Computed values

Compound; Symmetry; System; Functional; Result
ScMgZrIr; F-43m; -; r²SCAN; formation energy per atom -0.53 eV per atom
NaCaMn2(HPO4)2(PO4); C2/c; at 300 K; r2SCAN+U; "median free path ℓ of the phonons that carry heat 19 nm; median heat-carrier speed 3.1 km s⁻¹; median heat-carrier lifetime 4.7 ps"
CaNiRh2B; P4/mmm; -; r²SCAN; "R(450 nm) 60 %; R(550 nm) 59 %; R(633 nm) 59 %; R(650 nm) 59 %"
CrVSe4; P-6m2; -; r2SCAN+rVV10 shifted to the HSE06 gap; "static index of refraction (electronic only) 4.53; high-frequency dielectric constant 20.5; real part of the complex refractive index at 589 nm 3.81; static electronic birefringence 1.742; double refraction for 589 nm light 0.680; direct-transition absorption onset at α = 1 × 10⁴ cm⁻¹ 0.59 eV"